GW (G₀W₀@HSE06) gives rhombohedral ordered In₀.₆Ga₀.₂Al₀.₂N (R3m, rhombohedral) (+1.5% biaxial strain parallel to (101̄0)) a computed smallest direct gap of 1.072 eV. r2SCANh predicts that AgGaP2Se6 (P-31c) (+1% biaxial strain in the (0001) plane, other dimensions held) has a computed smallest direct gap of 1.550 eV. Experiment gives unstrained AgGaP2Se6 (α, orthorhombic, Pbca) a band gap of 2.6 eV. mBJ gives MgHgTe2 (P-4m2) (-1% biaxial strain in the (001) plane) a computed smallest direct gap of 1.348 eV. PBEsol+D3(BJ) predicts that rhombohedral B₂PSb (R3m, rhombohedral) (biaxially strained by +4.5% in the (0001) plane, cell otherwise fixed) has a computed smallest direct gap of 0.906 eV. GW (G₀W₀@HSE06) gives hexagonal Na3Sb (P63/mmc) a computed smallest direct gap of 1.409 eV. Measurements on it find a band gap of 1.1 eV (hexagonal, Na3As type, n-type). HSE06 gives MgZnSSe (Pm) (-1.6% biaxial strain in the (001) plane) a computed smallest direct gap of 3.121 eV. HSE06 predicts that monoclinic Cl₈Hg₂PdRb₂ (C2/m, monoclinic) has a computed smallest direct gap of 3.527 eV and a hole mass (harmonic mean over directions) of 3.388 m_e. GW (G₀W₀@HSE06) gives tetragonal LiNaO₄W (I4̄, tetragonal) (same cell size and shape as NaLiCrO₄) a computed smallest direct gap of 8.378 eV. HSE03 predicts that LuTeCl (P4/nmm) has a computed smallest direct gap of 1.068 eV. HSE06+D3(BJ) predicts that monoclinic C₄Cl₆ (C2/m, monoclinic) has a computed smallest direct gap of 5.791 eV and a hole mass (harmonic mean over directions) of 2.190 m_e. HSEsol predicts that rhombohedral ordered In₀.₅Al₀.₅Sb (R3m, rhombohedral) (under uniaxial strain of +1.6% in the [112̄0] direction, other dimensions fixed) has a computed smallest direct gap of 0.816 eV. r2SCAN+D3(BJ) predicts that trigonal Ca₂MgO₃ (P3̄m1, trigonal) has a computed smallest direct gap of 5.238 eV. LDA predicts that orthorhombic Ca₂F₆Hg (Immm, orthorhombic) (+2.4% biaxial strain parallel to (001)) has a computed smallest direct gap of 2.970 eV. DD-RSH-CAM+SOC predicts that tetragonal Ba₂I₂MgSe₂ (I4/mmm, tetragonal) has a computed smallest direct gap of 3.593 eV. RS-DDH predicts that rhombohedral Lu₃O₆Sc (R3̄, rhombohedral) has a computed smallest direct gap of 6.495 eV. HSE06 predicts that orthorhombic AgBr₃Fr₄ (Cmmm, orthorhombic) has a computed smallest direct gap of 2.627 eV. HSE06 predicts that the tetragonal Br₂Cl₄PtTl₂ (101) surface (I4/mmm, tetragonal) (22.8 Å thick film) has a computed smallest direct gap of 2.720 eV. rVV10 gives AsCl2Br (P1) (at 4 GPa) a computed smallest direct gap of 1.762 eV. SCAN+rVV10 gives tetragonal Be₂Hg₂S₅Zn (I4̄m2, tetragonal) a computed smallest direct gap of 1.310 eV. GW (G₀W₀@r2SCAN) gives orthorhombic InO₃Sb (Pnma, orthorhombic) (shear strain of +2.4% between the [010] and [001] directions) a computed smallest direct gap of 3.055 eV. r2SCAN+rVV10 predicts that CaGa2Se2Te2 (Cccm) (+2.4% biaxial strain in the (001) plane) has a computed smallest direct gap of 1.341 eV. HSE06 gives CsHg2GaSe4 (I222) a computed smallest direct gap of 2.378 eV. r2SCAN+D3(BJ) predicts that gamma-O₂Se (shear strain of +3.6% between the [001] and [100] directions) has a computed smallest direct gap of 4.208 eV. DD-RSH-CAM gives rhombohedral Ag₃CsK₂Sb₂ (R3̄m, rhombohedral) a computed smallest direct gap of 1.981 eV.